Calculated properties

ScSbO4 [P21/c]
functional: first-order quasi-harmonic phonons in HSE06 (with r2SCAN's k-mesh correction)
αL (directional avg., 300 K, HSE06): 3.8 ppm/°C
HSE06 average coefficient of linear thermal expansion between 300 and 1000 K: 5.2 ppm/°C
mode-averaged Gruneisen parameter ⟨γ⟩ from HSE06 at T = 300 K: 0.85
thermal pressure coefficient γV at 300 K calculated with HSE06: 2.19 MPa/K
HSE06 bulk modulus (Reuss average) at 300 K: 189.5 GPa
constant-pressure heat capacity Cp at 300 K (HSE06): 109.8 J/(mol K)

CaDyScSe4 [P2/m]
functional: first-order quasi-harmonic phonons in HSE06 (with r2SCAN's k-mesh correction)
αL (directional avg., 300 K, HSE06): 11.0 ppm/°C
HSE06 average coefficient of linear thermal expansion between 300 and 1000 K: 11.5 ppm/°C
mode-averaged Gruneisen parameter ⟨γ⟩ from HSE06 at T = 300 K: 1.052
thermal pressure coefficient γV at 300 K calculated with HSE06: 1.51 MPa/K
HSE06 bulk modulus (Reuss average) at 300 K: 44.7 GPa
constant-pressure heat capacity Cp at 300 K (HSE06): 168.7 J/(mol K)